{"formula": "Ga2Te3", "sg": "Imm2", "case": "at 300 K", "xc": "r2SCAN+rVV10", "intragranular κ_lat along the a axis (grain size 100 nm) [W m⁻¹ K⁻¹]": 4.8, "b-axis κ_ph within one 100 nm crystallite [W m⁻¹ K⁻¹]": 1.9, "intragranular κ_lat along the c axis (grain size 100 nm) [W m⁻¹ K⁻¹]": 1.7}
{"formula": "amorphous Hf14La11.7Al9.4Ba2.6O62.3", "xc": "r2SCAN+rVV10", "remark": "a learned potential made the glass; this method failed its lab check; its conductivities tend to be low", "AF thermal conductivity at 300 K [W m⁻¹ K⁻¹]": 0.722, "D_th at 300 K [mm²/s]": 0.319}
{"formula": "PdTi6Se2", "sg": "P-62m", "xc": "r2SCAN", "Bader partial charge averaged over Ti sites [e]": 0.97, "Bader partial charge averaged over Pd sites [e]": -2.36, "Bader partial charge averaged over Se sites [e]": -1.74}
{"formula": "PtZrHfS6", "sg": "Cm", "xc": "r2SCAN+rVV10", "formation enthalpy [eV/atom]": -1.37}
{"formula": "Bi2O3", "sg": "P3_121", "xc": "r2SCAN", "mass per unit volume [g/cm^3]": 7.98, "formation energy ΔE_cp relative to the most competing phases [meV per atom]": 109, "cohesive energy of the solid [eV/atom]": 3.79, "experiment": "Bi2O3 (monoclinic, P21/c): cohesive energy = 3.573 eV per atom (0 K); Bi2O3 (α (bismite), P21/c): density = 9.371 g/cm³ (298 K, X-ray density)"}
{"formula": "Ba3ZnGe2O8", "sg": "P-3m1", "xc": "r2SCAN shifted to the HSE06 gap", "RI at 589 nm (polarization ⊥ c)": 1.87, "refractive index for 589 nm light polarised parallel to the c-axis": 1.93}
{"formula": "delafossite CuYO2", "sg": "R-3m", "case": "vacancy on the Y sublattice", "xc": "r2SCAN with HSE06 band edges", "remark": "further charges may be stable", "free-to-bound emission linewidth at 300 K (electron capture in charge state -2) [eV]": 0.50}
{"formula": "Be6Pt2Pd", "sg": "C222", "case": "spin-orbit: if heavy", "xc": "Ziman's formula (on r2SCAN's electron-phonon coupling, with PBEsol's spin-orbit correction)", "temperature coefficient of the phonon-limited resistivity at 300 K [% per K]": 0.437}
{"formula": "Al2SrGe2", "sg": "P-3m1", "case": "holes", "xc": "r2SCAN with spin–orbit coupling", "remark": "The undoped crystal's own electrons and holes change the coefficient by 10 μV/K or more up to 10²⁰ per cm³ at 300 K, up to 10²⁰ at 600 K and up to 10²⁰ at 900 K, and the second set's often at heavier doping and lower temperature too. Those values, of which some even have their sign reversed, hang on the overlap, and on giving electrons and holes the same relaxation time. r2SCAN can close a real gap. HSE06 gives these bands no gap", "thermopower at 300 K for a doping level of 1e+18 cm⁻³ [μV K⁻¹]": -54, "thermopower at 300 K for a doping level of 1e+19 cm⁻³ [μV K⁻¹]": -51, "thermopower at 300 K for a doping level of 1e+20 cm⁻³ [μV K⁻¹]": -1, "thermopower at 300 K for a doping level of 1e+21 cm⁻³ [μV K⁻¹]": 30}
{"formula": "Bi2SnPd9", "sg": "P4/mmm", "xc": "r2SCAN", "N(E_F) with SOC [per eV per atom]": 0.51}
{"formula": "Ni4CaGe", "sg": "Cmmm", "xc": "r2SCAN", "Im ε_inter at ħω = 3 eV": 8.6, "Im ε_inter at ħω = 5 eV": 5.5}
{"formula": "Nb2Zr2CB3", "sg": "Cmmm", "xc": "MACE-MPA-0 (machine-learned potential)", "min. optical phonon freq. at Γ (imag. as negative) [cm-1]": 161.6}
{"formula": "ZnCd5S5Te", "sg": "Cm", "xc": "HSE06", "calculated E_g^dir [eV]": 0.370, "hole effective mass (harmonic mean over directions) [m_e]": 0.310}
{"formula": "WNa2O4", "sg": "Fd-3m", "xc": "r2SCAN", "optical dielectric constant entering the Fröhlich polaron model": 2.73, "total (electronic + ionic) dielectric constant used for polaron modeling": 5.6, "mode-averaged longitudinal polar-optical phonon energy [meV]": 53}
{"formula": "K3GdB6H24", "sg": "P2_1/c", "xc": "r2SCAN", "net magnetization [Bohr magnetons per atom]": 0.21}
{"formula": "AgPd6Co", "sg": "P4/mmm", "xc": "r2SCAN", "plasma frequency [eV]": 4.28, "Fermi-surface rms average of v_F [×10⁵ m/s]": 3.11, "product of resistivity and mean free path [×10⁻¹⁶ Ω m²]": 10.8, "smallest principal plasma frequency [eV]": 3.22, "maximum plasma frequency [eV]": 4.73, "electrical resistivity times electron mean free path (ρ·λ) for transport along the best axis [×10⁻¹⁶ Ω m²]": 9.20}
{"formula": "gamma'-MoC", "sg": "P63/mmc", "xc": "OFR2", "shear modulus (isotropic average) [GPa]": 134, "E_iso [GPa]": 356, "effective isotropic Poisson ratio": 0.328, "C11 [GPa]": 521, "C12 [GPa]": 167, "C13 [GPa]": 320, "experiment": "MoC (hexagonal): Poisson's ratio = 0.204"}
{"formula": "Al2Ag5Ba", "sg": "Immm", "xc": "r2SCAN", "plasma frequency [eV]": 5.03, "Fermi-surface rms average of v_F [×10⁵ m/s]": 7.18, "product of resistivity and mean free path [×10⁻¹⁶ Ω m²]": 14.8, "smallest principal plasma frequency [eV]": 3.66, "maximum plasma frequency [eV]": 6.01, "electrical resistivity times electron mean free path (ρ·λ) for transport along the best axis [×10⁻¹⁶ Ω m²]": 10.9}
{"formula": "Al5CuTi", "sg": "P4/mmm", "xc": "r2SCAN", "phonon contribution to the basal-plane electrical resistivity at 300 K [μΩ·cm]": 19.11, "phonon contribution to the c-axis resistivity at 300 K [μΩ·cm]": 29.84, "total EPC strength λ": 0.533, "mean free path l_e of conduction electrons at 300 K [nm]": 5.129}
{"formula": "Sn2Ni4MgY", "sg": "R-3m", "xc": "r2SCAN", "D(E_F) [per eV per atom]": 0.61}
{"formula": "InAl2Sb3", "sg": "Cc", "case": "holes", "xc": "HSE06 with spin–orbit coupling", "thermopower at 900 K for a doping level of 1e+18 cm⁻³ [μV K⁻¹]": 579, "thermopower at 900 K for a doping level of 1e+19 cm⁻³ [μV K⁻¹]": 383, "thermopower at 900 K for a doping level of 1e+20 cm⁻³ [μV K⁻¹]": 198, "thermopower at 900 K for a doping level of 1e+21 cm⁻³ [μV K⁻¹]": 77}
{"formula": "C4H12Ag2N4O8Pt", "sg": "P2_1/c", "case": "at 1 GPa", "xc": "r2SCAN+D3(BJ)", "electron band mass [m_e]": 1.99}
{"formula": "BaN2", "sg": "C2/c", "case": "(110) surface, ending in Ba over N and, on the other side, ending in N over N", "xc": "r2SCAN", "surface energy averaged over both terminations [J/m2]": 0.63, "average tensile surface stress (τ_11 + τ_22)/2 [N/m]": -0.1}
{"formula": "NaErO2", "sg": "C2/c", "xc": "r2SCAN", "rigidity modulus [GPa]": 71.0, "Young's modulus [GPa]": 175, "lateral contraction ratio ν": 0.23, "mass per unit volume [g/cm^3]": 7.03, "incompressibility K [GPa]": 103, "elastic anisotropy index Aᵁ": 0.53}